Computed values

[optB86b-vdW] hexagonal Y2O2S [P-3m1]: energy of formation = -3.40 eV/atom
[PET-MAD-S 1.6 (machine-learned potential)] Ca3NAs [P63/mmc]: lowest optical phonon at the zone centre (negative if imaginary) = 28.14 cm⁻¹
[r2SCAN meta-GGA] hafnium beryllium carbide (Hf3Be2C4) [R-3m], (0001) slab: surface energy = 1.85 J/m2
[PBEsol+D3(BJ)] BrI [Cmcm]: calculated band gap = 1.03 eV
[HSE06 hybrid DFT] AuIrS2 [R-3m]: calculated smallest direct gap = 2.533 eV
[r²SCAN+rVV10] cesium terbium dysprosium telluride (Cs3Tb2DyTe6) [C2/m]: nearest neighbours (Dy–Te) = 3.10 Å, nearest neighbours (Tb–Te) = 3.11 Å, nearest neighbours (Cs–Te) = 3.77 Å
[r2SCAN meta-GGA] Hf2N2S [P-3m1], at T = 600 K: median free path (heat carriers) = 12 nm, median speed (heat carriers) = 2.7 km/s, median lifetime (heat carriers) = 5.2 ps
[r²SCAN+rVV10] HfNTe [Pmmn]: exfoliation energy = 17.6 meV/Å², exfoliation energy = 41 meV/atom, layer states at Fermi level = 0.26 per eV per atom, layer work function = 5.74 eV, layer thickness between outermost nuclei = 6.75 Å